Task: estimate the r2SCAN meta-GGA result for Ag3 Rb1 Se2 (C2/m, monoclinic).
Answer: net moment 0.00 μB/formula unit

Q: What does r²SCAN+U give for manganic oxide (Mn2O3) (C2/c, monoclinic)?
A: The total spin moment per formula unit is 0.00 μB.

Task: estimate the r2SCAN meta-GGA result for Na3Li2PdBi2 (P-4m2).
Answer: total magnetic moment 0.00 μB per formula unit

Q: What does r2SCAN meta-GGA give for La1 Na1 O7 Sb2 (Imma, orthorhombic)?
A: The net moment is 0.00 μB/formula unit.

Q: What does HSE06 hybrid DFT give for Al5 La6 N1 O23 Sc4 Si1 (C2, monoclinic)?
A: The magnetic moment per formula unit is 0.00 μB.

Task: estimate the r2SCAN meta-GGA result for Cd2Hf2(CN2)3N2 (R-3m).
Answer: net moment 0.00 μB per formula unit

Task: estimate the r2SCAN meta-GGA result for Ni4 Sb4 Th3 (I-42m, tetragonal).
Answer: magnetic moment 0.00 μB/formula unit

Q: What does r2SCAN meta-GGA give for Co1 O2 Tl1 (R32, rhombohedral)?
A: The total magnetic moment is 0.00 μB per formula unit.

Task: estimate the r2SCAN meta-GGA result for Ba24 Cr7 O48 Se1 (Cm, monoclinic).
Answer: magnetic moment per formula unit 0.00 μB

Task: estimate the DFT (PBEsol) result for rock salt chromium(III) nitride (remark: not the ground state).
Answer: magnetic moment 1.85 μB/formula unit

Q: What does DFT-LDA give for Cd1 F6 Ru1 (R-3, rhombohedral)?
A: The total magnetic moment is 2.0 μB/formula unit.

Q: What does HSE06 hybrid DFT give for Cu1 Ga1 O6 Si2 (C2/c, monoclinic)?
A: The magnetic moment is 0.00 μB per formula unit.